First-principles data

GaAlN2 in P-4m2, at 7.5 GPa | mBJ | theoretical E_gap 4.06 eV
Sr9Ca17PbO27 in R3m | r2SCAN | atomic volume 15.0 Å3/atom
Mg₈LaCa₃ in R3m, rhombohedral | r2SCAN | energy below which phonons contribute half of the electrical resistivity at 77 K 12 meV
EuAl₃B₄O₁₂ in C2, monoclinic, at 300 kelvin | r2SCAN | a-axis κph within one 100 nm crystallite 4.8 W/mK | intragranular κ_lat along the b axis (grain size 100 nm) 4.5 W/mK | intragranular κ_lat along the c axis (grain size 100 nm) 4.5 W/mK
Pb₂V₂O₁₁Se₂ in P-1, triclinic, single point on the r2SCAN geometry | r2SCAN with independent particles and HSE06's gap, where absorption reaches 1 per μm | theoretical Eg^opt 3.71 eV [measured: Pb2V2O11Se2 (triclinic): band gap = 2.39 eV]
OsRb₂I₂Br₄ in Fmmm, orthorhombic | r2SCAN+rVV10 | electric field gradient Vzz at Rb 1.11 ×10²¹ V/m² | electric field gradient asymmetry η at the rubidium nucleus 0.95 | Rb quadrupolar coupling magnitude 3.57 MHz | highest Rb NQR frequency 2.03 MHz | electric field gradient Vzz at I 55.8 ×10²¹ V/m² | electric field gradient asymmetry η at the iodine nucleus 0.22
CdCaPH in R-3m, rhombohedral, at the lattice parameters of CaZnPH | PBEsol | theoretical smallest direct gap 1.889 eV
PdRh₂Y₄ in I-42d, tetragonal | r2SCAN | electric field gradient Vzz at Y -3.92 ×10²¹ V/m² | electric field gradient asymmetry η at the yttrium nucleus 0.24 | electric field gradient Vzz at Rh -13.2 ×10²¹ V/m² | electric field gradient asymmetry η at the rhodium nucleus 0.14 | electric field gradient Vzz at Pd -11.2 ×10²¹ V/m² | electric field gradient asymmetry η at the palladium nucleus 0.00
NaBa2Sr2B3N6 in Fmmm | PBEsol | static relative permittivity 15.8
CoSr₃ON₂ in P4/mmm, tetragonal, at 300 kelvin | r2SCAN | median mean free path of heat-carrying phonons 23 nm | median vg of heat-carrying phonons 2.7 km/s | median lifetime of heat-carrying phonons 8.2 ps
ZnCuYP₂ in P3m1, trigonal, at 600 kelvin | r2SCAN | a-axis κph within one 100 nm crystallite 2.4 W/mK | intragranular κ_lat along the b axis (grain size 100 nm) 2.4 W/mK | intragranular κ_lat along the c axis (grain size 100 nm) 1.1 W/mK
Lu₂Ru₁.₅Ti₀.₅O₇ in Fd-3m, cubic, randomly substituted solid solution | r2SCAN | ρ 8.37 g/cm3
(110)-oriented AlGaSrTe₄ surface in P4/nbm, tetragonal, terminated by half a layer of Sr over Te | r2SCAN+rVV10 | E_surf 0.45 J m-2
C10H24Mn2O14 in P-1 | r2SCAN+rVV10 | shear elastic modulus 11.7 GPa | elastic modulus (E) 30.5 GPa | Poisson's ratio (μ) 0.30 | ρ 1.85 g/cm3 | bulk modulus under hydrostatic loading 19.8 GPa | universal anisotropy index A^U 4.1
MoSiGe in P3₂12, trigonal, under 3 GPa | PBEsol | lowest ω_opt(Γ) (< 0 if imaginary) 151.7 cm⁻¹
PtCo₂ in I4/mmm, tetragonal | r2SCAN | DOS(EF) (with SOC) 0.78 per eV per atom | cohesive energy with SOC 4.85 eV atom⁻¹
Bi₂Ca₂KCs in P4mm, tetragonal | r2SCAN shifted to the HSE06 gap + SOC | theoretical absorption edge offset above Eg 0.23 eV | photon energy hν at the 10 per micron onset of direct absorption 2.02 eV | coefficient of direct absorption for 589 nm light 13 per μm | ideal solar conversion efficiency of a 0.5 micron thick PV cell without phonon-assisted absorption 26.7 %
Ti₂NiS₄ in Fd-3m, cubic | r2SCAN | formation energy per atom -1.34 eV atom⁻¹
GdSi₂/Si(110) interface, with Sb segregation | r2SCAN | interfacial energy 0.58 J m-2
Ba2PuO2(PO4)2 in C2/m | r2SCAN+U | theoretical smallest direct gap 1.95 eV | theoretical band gap with SOC 1.80 eV
TiAlFeO₅ in Cmc2₁, orthorhombic | r2SCAN+U shifted to the HSE06 gap | refractive index extrapolated to infinite wavelength 2.07 | high-frequency relative permittivity 4.27 | RI at 589 nm 2.13 | zero-frequency electronic birefringence Δn(0) 0.089 | optical birefringence at 589 nm 0.104 | V-number 21
MgLu₂O₄ in Fd-3m, cubic | r2SCAN | ρ 7.70 g/cm3 | decomposition energy (negative if stable) 135 meV atom⁻¹ | crystal binding energy relative to isolated atoms 6.58 eV atom⁻¹
Sn₃Tl₂Cl₈ in C2/m, monoclinic | r2SCAN+rVV10 | closest Sn–Cl contact distance 2.65 Å | closest Tl–Cl contact distance 3.12 Å
Al₄PdIr₃ in P4/mmm, tetragonal | r2SCAN | mean Bader charge on iridium atoms -2.49 e | mean Bader charge on palladium atoms -1.42 e | mean Bader charge on aluminum atoms 2.22 e